r²SCAN+U predicts that rhombohedral CrVO3 (R3c, #161) (at 300 K) has a cubic forces at classical thermal displacements percent of harmonic of 14, a four phonon percent of heat carrying phonons scattering of 2 and a tunnelling percent of conductivity of 1.
r2SCAN gives hexagonal HfTi6In (P-6m2, #187) a formation energy of -0.03 eV per atom.
r2SCAN predicts that monoclinic Y4Pt5Zn (C2/m, #12) has a states at the Fermi level per eV per atom of its element (Y 4d) of 0.59, a states at the Fermi level per eV per atom of its element (Pt 5d) of 0.13 and a states at the Fermi level per eV per atom of its element (Zn 3d) of 0.014.
r2SCAN predicts that RbMnScS3 (Cmcm) has an electrons per atom (filled shells, Rb 4p) of 6.0, a band centre from the valence band top (filled shells, Rb 4p) of -10.72 eV, an electrons per atom (filled shells, Mn 3d) of 5.4, a band centre from the valence band top (filled shells, Mn 3d) of -2.39 eV, an electrons per atom (filled shells, Sc 3d) of 1.6 and an electrons per atom (filled shells, S 3p) of 5.0.
r2SCAN predicts that VMnB (P-62m) has a field gradient Vzz (V) of 1.77 ×10²¹ V/m², a field gradient's asymmetry (V) of 0.11, a quadrupole coupling size (V) of 2.22 MHz, a highest NQR line (V) of 0.476 MHz, a field gradient Vzz (Mn) of 4.39 ×10²¹ V/m² and a field gradient's asymmetry (Mn) of 0.73.
r2SCAN predicts that Ca4MgRu (F-43m) has a volume of 30.2 Å³ per atom.
r²SCAN+rVV10 gives tetragonal Cs2ReBrCl5 (I4mm, #107) an electron density of states mass of 3.9 m_e, an effective density of conduction states at 300 K of 2e+20 per cm³, a distance to the next conduction band of its spin of 0.04 eV, a hole mass of 3.8 m_e, a hole density of states mass of 4.6 m_e and an effective density of valence states at 300 K of 2.5e+20 per cm³.
PBEsol+D3 predicts that orthorhombic Cu2SiS3 (Imm2, #44) (-0.75% biaxial strain in the (010) plane) has a volume of 16.8 Å³ per atom.